Simulation summary

At the r²SCAN level, Mg14CoZn in Amm2 shows a shear modulus of elasticity of 24.7 GPa, an elastic modulus of 62.1 GPa, a negative ratio of transverse to axial strain of 0.26, a ρ of 2.31 g/cc, a B of 42.4 GPa and a universal anisotropy of 0.26.

At the r2SCAN+U level, KCoCl3 in P6_3/mmc shows a convex hull distance ΔE_hull of 22 meV/atom and a ρ of 2.75 g/cc.

According to r2SCAN+rVV10, ordered Hg0.5Cd0.5Se in Cm has a mean atoms-in-molecules (AIM) basin volume for Hg of 27.2 Å^3, a mean atoms-in-molecules (AIM) basin volume for Cd of 22.3 Å^3 and a mean atoms-in-molecules (AIM) basin volume for Se of 32.6 Å^3.

At the r²SCAN level, YPd7Sb2 in I4/mmm shows an unscreened plasma frequency of 4.17 eV, a Fermi velocity vF (rms) of 5.49 ×10⁵ m/s, a product of electrical resistivity ρ and carrier mean free path λ of 18.9 ×10⁻¹⁶ Ω m², a minimum unscreened plasma frequency of 4.08 eV, a maximum Drude plasma frequency of 4.33 eV and a ρλ product along the best axis of 18.7 ×10⁻¹⁶ Ω m².

At the PBEsol level, ordered Cd0.25Hg0.75S in P-43m (ε_biax = -3% in the (110) plane) shows a mean atomic volume of 24.6 Å³ per atom.

According to r²SCAN, VRuCoAl in P4mm (at the lattice parameters of VRuCoGa) has a mean nearest-neighbour distance of 2.521 Å and an avg. NN distance at the Al site (14 neighbors) of 2.725 Å.

According to r2SCAN+U+rVV10, Tl3Mn2Br8 in C2/m has a D(EF) with spin-orbit interaction of 0.36 per eV per atom.

According to HSE06+D3(BJ), ordered InTe0.25Se0.5S0.25 in Cm has a bulk modulus B0 of 31 GPa.